| crystal | symmetry | functional | minimum interatomic distance [angstrom] |
|---|---|---|---|
| Ti₆C₃O₂ | No. 12 | r2SCAN | 2.047 |
| Ti6C5O | C2/m | r2SCAN | 2.105 |